First-principles data

compound & space group & system & method & remark & result \\
\hline
Al$_{2}$ZnCu$_{3}$Si$_{5}$AsP$_{12}$ & I$\bar{4}$ & - & r2SCAN & - & density ρ 3.35 g/cm^3; formation energy with respect to competing phases 28 meV per atom; cohesion energy 3.97 eV atom⁻¹ \\
ZrSr$_{2}$Te$_{4}$ & Pbam & - & r2SCAN+rVV10 & - & stiffness coefficient c$_{44}$ 20.8 GPa; stiffness coefficient c$_{55}$ 26.3 GPa; stiffness coefficient c$_{66}$ 20.8 GPa \\
Ca5LaAg4Ga2 & Cmmm & close pair & PBEsol & - & density of states within about 0.4 eV of the Fermi energy 0.683 states/eV per atom \\
ScLiO$_{2}$ & I4$_{1}$/amd & magnesium-for-scandium substitution (Mg$_\text{Sc}$) & r2SCAN with HSE06 band edges & further charges may be stable & ZPL position for electron capture by a center of charge 0 4.85 eV; relaxation energy for electron capture in charge state 0 1.22 eV; mean energy of the phonons coupled to electron capture by a center of charge 0 66 meV; lower bound on the electron–phonon coupling strength (Huang–Rhys S) for electron capture at defect charge 0 18.6; classical energy barrier to non-radiative electron capture by the defect in charge state 0 2.71 eV; PL peak position for radiative electron capture by the 0 charge state 3.63 eV \\
NiLa$_{2}$ & C2/m & (110) face, 14.0-Å-thick slab & PBEsol & doubtful: the cells may differ in a second way, such as a distortion that only some of them made, so their differences needn't come from the stated change & γ$_{surf}$ 1.0 J/m2 \\
OII-HfO$_{2}$ & - & fluorine-for-oxygen substitution (F$_\text{O}$) & a hydrogen-like model (on r2SCAN's band mass) & a hydrogen-like estimate & HSE06 donor charge transition level below the conduction band minimum 0.02 eV; deepest defect level from the nearest band edge (HSE06) 0.02 eV \\
Al$_{13}$Ba$_{7}$ & P$\bar{3}$m1 & - & r2SCAN & - & shortest Al–Al distance 2.70 Å; first-neighbor distance r(Ba–Al) 3.49 Å \\
Au$_{2}$Pd$_{5}$Ni$_{2}$ & P$\bar{1}$ & - & r2SCAN & - & magnetization M 0.3 μ_B/atom \\
Ga$_{2}$In$_{2}$MgSr & P$\bar{3}$m1 & - & r2SCAN & - & magnitude of the Mg quadrupole coupling constant 0.386 MHz; highest Mg NQR frequency 0.116 MHz; main component V$_{zz}$ of the EFG tensor at In 6.62 ×10²¹ V/m²; η of the EFG at In 0.00; magnitude of the In quadrupole coupling constant 124 MHz; highest In NQR frequency 20.6 MHz \\
Ca$_{2}$B$_{5}$ & C2/c & - & r2SCAN & - & elastic shear modulus 59.2 GPa; Young's modulus 147 GPa; ν 0.24; density ρ 2.42 g/cm^3; bulk modulus of elasticity 92.4 GPa; universal elastic anisotropy (A$_{U}$) 4.4 \\
Cs$_{3}$PuO$_{4}$(OH)$_{2}$·3H$_{2}$O & C2/c & - & r2SCAN and HSE06 & - & electronic dielectric constant 2.65; ε$_{ionic}$ 4.52; refractive index 1.63; n$_{max}$ − n$_{min}$ 0.077; below-gap reflectance 0.057; high-frequency polarizability α$_{∞}$ 24.4 Å³ per formula unit \\
RbNaSc2Cl8 & R-3 & - & r2SCAN+rVV10 & - & energy above hull (E$_{hull}$) 118 meV per atom; cohesion energy 4.07 eV atom⁻¹; density ρ 2.35 g/cm^3 \\
Hf$_{2}$TlCs$_{3}$O$_{6}$ & Ama2 & - & r2SCAN & - & heat of formation -2.5 eV atom⁻¹ \\
CdBi$_{2}$S$_{4}$ & C2/m & - & optB88-vdW & - & theoretical band gap E$_{g}$ 1.3 eV \\
CuNi$_{2}$Ta & Pmmm & - & OFR2 & - & density of states within about 0.2 eV of the Fermi energy 0.720 states/eV per atom; average electron speed at the Fermi level 3.580 10⁵ m/s \\
monolayer MoSe2 on Tl(10-10) & - & - & r2SCAN+rVV10 & - & unrelaxed W$_{sep}$ 0.417 J/m2; interfacial spacing 3.029 Å; contact work function 3.670 eV; VL shift on addition of the two-dimensional layer 0.555 eV \\
Cmcm Gd3NbO7(010) on I4/mmm Sr2TiO4(001) & - & - & r2SCAN+rVV10 & - & work per unit area to separate the interface into two free surfaces 1.05 J/m2; shortest film–substrate distance 2.22 Å; interface dipole 1.43 eV \\
HfTe$_{2}$ & P6$_{3}$mc & biaxially strained by +2% in the (0001) plane, cell otherwise fixed & rev-vdW-DF2 & - & density of states within about 0.2 eV of the Fermi energy 0.272 states/eV per atom; strain-induced change in total energy 5.855 meV per atom; ⟨σ$_{∥}$⟩ (tension positive) 1.628 GPa \\
CrV$_{5}$ & Cmmm & - & r2SCAN & - & density ρ 6.51 g/cm^3; formation energy with respect to competing phases 15 meV per atom; cohesion energy 4.43 eV atom⁻¹; D(E$_{F}$) 1.26 per eV per atom \\
RbInVBr6 & P-31c & - & r2SCAN+U+rVV10 & - & magnitude of the In quadrupole coupling constant 8.65 MHz; highest In NQR frequency 1.44 MHz; main component V$_{zz}$ of the EFG tensor at V 0.21 ×10²¹ V/m²; η of the EFG at V 0.10; magnitude of the V quadrupole coupling constant 0.260 MHz; highest V NQR frequency 0.056 MHz \\
AlGaTe$_{3}$ & Cc & - & r2SCAN+rVV10 & - & bulk modulus 31 GPa \\
GeS2 & I-42d & electrons & r2SCAN + spin-orbit coupling & - & maximum power factor divided by relaxation time at room temperature 10 ×10¹⁰ W/(m K² s); maximum power factor divided by relaxation time at 600 K 30 ×10¹⁰ W/(m K² s); maximum power factor divided by relaxation time at 900 K 49 ×10¹⁰ W/(m K² s) \\
Zn$_{3}$Se$_{2}$S & Cc & interstitial hydrogen atom (H$_\text{i}$) & DD-RSH-CAM & - & transition level ε(1+/1-) measured from the VBM 2.22 eV; transition level ε(1+/1-) measured down from the CBM 1.10 eV \\
RaCu2O2 & I41/amd & - & r2SCAN & - & energy separation between the two highest valence bands 0.11 eV \\
AlAg$_{6}$Y$_{2}$ & P$\bar{3}$m1 & - & r2SCAN & - & spectral width of the indefinite-permittivity range 0.00 eV; mean imaginary part of the interband dielectric function from 800 to 2500 nm 54 \\
Ir$_{3}$Y$_{2}$Ge$_{5}$ & Cmc2$_{1}$ & - & r2SCAN & - & plasma frequency ω$_{p}$ 3.42 eV; square root of the mean-square Fermi velocity 4.66 ×10⁵ m/s; resistivity–mean free path product (ρλ) 20.8 ×10⁻¹⁶ Ω m²; lowest Drude plasma frequency 1.93 eV; maximum plasma energy ħω_p 5.09 eV; product of bulk resistivity and mean free path (ρ$_{0λ}$) along the optimal axis 9.92 ×10⁻¹⁶ Ω m² \\
YPSe$_{2}$S$_{2}$ & P$\bar{1}$ & 600 K & r2SCAN+rVV10 & - & phonon frequency at which cumulative κ$_{lat}$ reaches 50% of the total 30 1/cm; phonon frequency at which cumulative κ$_{lat}$ reaches 90% of the total 89 1/cm \\
InYGeS$_{4}$ & P2$_{1}$ & - & r2SCAN+rVV10 & - & V/N 24 Å^3/atom \\
Ga$_{2}$Te$_{2}$S & Cc & 600 K & r2SCAN+rVV10 & - & lattice contribution to the thermal conductivity 1.9 W m⁻¹ K⁻¹; κ$_{L}$ (isotopically pure) 1.9 W m⁻¹ K⁻¹; lattice thermal conductivity at a grain size of 100 nm 1.3 W m⁻¹ K⁻¹; thermal diffusivity due to phonons 1.3 mm²/s; C$_{V}$/V 1.43 MJ/(m³ K); heat-capacity-weighted relative anharmonic linewidth (% of phonon frequency) 3.2 \\
C$_{2}$H$_{3}$F$_{2}$NO & P2$_{1}$/c & - & r2SCAN+rVV10 & - & theoretical direct gap E$_{g}$^dir 4.95 eV \\
LaCu4Au8 & I4/mmm & - & r2SCAN & - & density of states at the Fermi energy 0.29 per eV per atom \\
scheelite-type MoEuO$_{4}$ & - & 600 K & r2SCAN & - & lattice contribution to the thermal conductivity 1.8 W m⁻¹ K⁻¹; κ$_{L}$ (isotopically pure) 1.8 W m⁻¹ K⁻¹; lattice thermal conductivity at a grain size of 100 nm 1.6 W m⁻¹ K⁻¹; thermal diffusivity due to phonons 0.66 mm²/s; C$_{V}$/V 2.77 MJ/(m³ K); heat-capacity-weighted relative anharmonic linewidth (% of phonon frequency) 4.8 \\